We ran HSE06+SOC on electron carriers in calcite-type ScBO3 (R-3c) and found that its S (900 K, doping 1e+18 cm⁻³) is -779 μV/K, its S (900 K, doping 1e+19 cm⁻³) is -581 μV/K, its S (900 K, doping 1e+20 cm⁻³) is -384 μV/K and its S (900 K, doping 1e+21 cm⁻³) is -196 μV/K.

We ran DFT-r2SCAN on K4TeO5 (P-1) and found that its atomic volume is 17 Å3/atom.

We ran DFT-r2SCAN on Fe6Ge2P (P-62m) and found that its ρ × λ (worst axis) is 17.8 ×10⁻¹⁶ Ω m² and its transport spin polarization P_t is 41 %.

We ran r2SCAN+rVV10 on TaB(010) grown on NbC(100) and found that its work of separation W_sep is 6.07 J/m², its minimum interfacial distance is 2.10 Å and its work function difference (TaB minus NbC) is 0.761 eV.

When LiYCdBr6 (P-31c) is calculated with r2SCAN+rVV10, the mean Bader effective charge Q_B of Li is 0.92 e, the mean Bader effective charge Q_B of Y is 2.10 e, the mean Bader effective charge Q_B of Cd is 1.09 e and the mean Bader effective charge Q_B of Br is -0.69 e.

We ran r2SCAN+rVV10 on PtTe5 (C2/m) and found that its ρ × λ (worst axis) is 51.3 ×10⁻¹⁶ Ω m².

When MnTiF6 (Fm-3m) (-1.5% biaxial strain in the (111) plane, other dimensions held) is calculated with DFT-r2SCAN (remark: doubtful), the orientationally averaged effective hole mass (harmonic average) is 1.439 mₑ.

We ran r2SCAN+rVV10 on C14H10O6U (C2/m) and found that its net magnetic moment μ is 0.0 μB per atom.

When infinite-layer LaNiO2 (+2.4% uniaxial strain along [001]) is calculated with PBEsol+SOC, the electronic DOS in a window of about ±0.2 eV centered on the Fermi energy is 0.322 states/eV per atom, the largest atomic spin magnetic moment is 0.114 Bohr magnetons and the magnitude of the largest atomic orbital magnetic moment is 0.021 Bohr magnetons.

When Ca5Al2Si2N8 (Pbcn) is calculated with DFT-r2SCAN, the compression modulus is 137 GPa.

We ran HSE06+D3 on CI5NS2 (P-1) and found that its calculated direct band gap is 2.483 eV.

We ran r2SCAN+rVV10 on Na2Cd3Br8 (C2/m) and found that its phonon free energy at 50 K is 18 meV per atom, its phonon free energy at 100 K is 10 meV per atom, its phonon free energy at 200 K is -20 meV per atom, its phonon free energy at 298 K is -62 meV per atom, its phonon free energy at 600 K is -235 meV per atom and its phonon free energy at 1000 K is -524 meV per atom.

When Hf2ZrNi4As4 (Pm) (at 600 K) is calculated with DFT-r2SCAN, the cubic-to-harmonic force ratio in percent at classical thermal displacements is 23, the 4ph percentage of the scattering rate of heat-carrying modes is 7 and the percentage contribution of tunneling to thermal conductivity is 10.

When Ag2ZnSiO4 (I-4) is calculated with DFT-HSE06, the electronic dielectric constant is 3.63, the n is 1.91, the birefringence is 0.027, the R (below E_g) is 0.097 and the α_e is 11.5 Å³ per formula unit.

When MnCoRu4Sb2 (P4/mmm) (1 + 1 superlattice) is calculated with DFT-r2SCAN (remark: doubtful: it includes the strain energy of another functional's geometry), the formation energy from the elements is 0.0 eV per atom.

We ran DFT-r2SCAN on TiCuRhGa (I-4m2) (on the lattice of TiIrRhGa) and found that its mean nearest-neighbor separation is 2.656 Å and its mean Cu-site bond distance (CN = 12) is 2.734 Å.

We ran r2SCAN+rVV10 on LaPdSb (P63/mmc) and found that its formation energy from the elements is -1.3 eV per atom.

When Ca2PtGa6 (P-3m1) is calculated with DFT-r2SCAN, the formation energy from the elements is -0.6 eV per atom.

We ran DFT-HSE06 on SnGe2O6 (Ima2) (on the lattice of SnSi2O6) and found that its softest optical mode frequency at q = 0 (negative if unstable) is -109.6 cm^-1.

When NaLiPbSnBi6 (P21/m) is calculated with r2SCAN+rVV10, the atomic volume is 31 Å3/atom.

When Ti2MoRu (P4/mmm) is calculated with DFT-r2SCAN, the interband contribution to ε_2 at 0.5 eV is 86, the interband contribution to ε_2 at 0.75 eV is 47, the interband contribution to ε_2 at 1 eV is 21, the interband contribution to ε_2 at 1.25 eV is 18, the interband contribution to ε_2 at 1.5 eV is 22 and the interband contribution to ε_2 at 2 eV is 26.

When Ba2Sm2Fe4O11 (Cmmm) is calculated with r2SCAN+U, the second-order elastic constant C11 is 269 GPa, the second-order elastic constant C12 is 97.0 GPa, the second-order elastic constant C13 is 135 GPa, the second-order elastic constant C22 is 257 GPa, the second-order elastic constant C23 is 96.4 GPa and the second-order elastic constant C33 is 264 GPa.

When a bismuth atom occupying a germanium lattice site (site 1 of 5) in Sn3Si5C3Ge5 (Pm) (1 in 10) is calculated with DFT-PBEsol, the electronic DOS in a window of about ±0.4 eV centered on the Fermi energy is 0.172 states/eV per atom.

We ran DFT-r2SCAN on the (1 0 1) face of Sr2PdIn2Sn4 (I4/mmm) (17.0 Å film) and found that its mean nearest-neighbor separation is 2.904 Å, its film thickness t from the outermost nuclear positions is 15.01 Å and its shortest interatomic distance d_min is 2.659 Å.